Task: estimate the r²SCAN result for Cd3SbBr3 in Pm.
Answer: cell volume (Z = 1) 258.4 Å³

Q: What does PBEsol give for NiPtGeSi in P2_1/m?
A: The unit cell volume (Z = 2) is 112.7 Å³.

Q: What does r²SCAN+rVV10 give for ordered Sr3Sb1.5P0.5 in P2_1/c?
A: The volume of the conventional unit cell is 772.2 Å³ and the number of atoms in the cell is 20.

Task: estimate the PET-MAD-S 1.6 (machine-learned potential) result for Ge3Sn4C3 in R3m.
Answer: volume of the conventional unit cell (hexagonal axes) 579.2 Å³ and number of atoms in the cell 30

Q: What does PBE give for half-Heusler BiPdY?
A: The volume of the conventional unit cell (12 atoms) is 304.8 Å³.

Q: What does r²SCAN give for Nd2TiO2S3 in C2/m?
A: The unit cell volume (16 atoms) is 316.8 Å³.

Task: estimate the vdW-DF2 result for MgSnGe2O6 in R3.
Answer: cell volume (hexagonal axes) 424.8 Å³ and number of atoms in the cell 30

Task: estimate the PBEsol result for RbO3F in R3m.
Answer: unit cell volume (hexagonal axes) 289.7 Å³ and number of atoms in the cell 15

Task: estimate the rSCAN result for antifluorite Li2Te in Fm-3m.
Answer: volume of the conventional unit cell 278.2 Å³, number of atoms in the cell 12 and volume per atom 23.18 Å³

Q: What does PET-OMat-S (machine-learned potential) give for Tl2TeCl4I2 in I4/m?
A: The unit cell volume is 653.8 Å³ and the number of atoms in the cell is 18.

Q: What does MS1 give for FeSi-type RuGe?
A: The unit cell volume is 112.6 Å³ and the number of atoms in the cell is 8.

Task: estimate the PBE result for TiTaSiGe in Pm.
Answer: volume of the unit cell 126.2 Å³ and number of formula units Z 2

Task: estimate the r²SCAN result for Nb2Ta2SrO6 in P4/mmm.
Answer: cell volume 139.8 Å³ and number of atoms in the cell 11

Task: estimate the PBEsol result for TaAl2W3 in P4/mmm.
Answer: unit cell volume (Z = 1) 93.36 Å³

Task: estimate the WC result for TiCo2Si2 in I4/mmm.
Answer: unit cell volume 126.0 Å³ and number of formula units Z 2

Q: What does PBEsol give for SnAlLiSc in Pmmm?
A: The volume of the unit cell is 74.45 Å³ and the number of atoms in the cell is 4.

Task: estimate the r²SCAN+rVV10 result for PdCs2F6 in Fm-3m.
Answer: unit cell volume (36 atoms) 697.7 Å³

Q: What does PET-OMat-S (machine-learned potential) give for CaHfSb2 in R-3m?
A: The unit cell volume (hexagonal axes, Z = 3) is 337.4 Å³.

Task: estimate the r²SCAN+SOC result for Hf2ZnAl in Pmmm.
Answer: volume of the conventional unit cell 72.52 Å³, number of atoms in the cell 4 and volume per atom 18.13 Å³

Q: What does PBEsol give for Sn2Ir2Ag in P-3m1?
A: The cell volume is 93.45 Å³, the number of formula units Z is 1 and the volume per atom is 18.69 Å³.

Q: What does LDA give for Ti2Ta5W in P-4m2?
A: The volume of the conventional unit cell is 134.9 Å³, the number of atoms in the cell is 8 and the volume per atom is 16.86 Å³.

Task: estimate the PBEsol result for Cd7S5Se2 in C2/m.
Answer: unit cell volume (28 atoms) 571.7 Å³

Q: What does r²SCAN give for ZrAs in Fm-3m?
A: The volume of the conventional unit cell (Z = 4) is 162.7 Å³.

Task: estimate the rVV10 result for Sr2SnGeF8 in P4mm.
Answer: unit-cell volume 184.9 Å³ and number of formula units Z 1

Task: estimate the r²SCAN result for Mn4TiTa in F-43m (remark: doubtful).
Answer: volume of the conventional unit cell 318.8 Å³ and number of atoms in the cell 24

Q: What does PET-MAD-S 1.6 (machine-learned potential) give for HfAg3NaTe4 in P-43m?
A: The unit cell volume (Z = 1) is 293.2 Å³.

Task: estimate the r²SCAN result for Mg3Sc4Ti in P4/mmm.
Answer: unit cell volume (8 atoms) 181.8 Å³ and volume per atom 22.73 Å³

Task: estimate the r²SCAN result for Au2NiSc8 in C2/m.
Answer: unit cell volume 462.0 Å³ and number of atoms in the cell 22

Q: What does PBEsol give for LaNi2Si in R-3m?
A: The conventional cell volume (hexagonal axes, Z = 3) is 203.1 Å³ and the volume per atom is 16.92 Å³.

Task: estimate the OFR2 result for Ru3Ta2Y in P4/mmm.
Answer: volume of the unit cell (6 atoms) 101.9 Å³

Q: What does r²SCAN give for Ir2SrSi2 in I4/mmm?
A: The conventional cell volume (10 atoms) is 178.3 Å³.

Task: estimate the HSE06 result for Sn2Ga4Be2GeO14 in P1.
Answer: volume of the unit cell 224.7 Å³, number of formula units Z 1 and volume per atom 9.770 Å³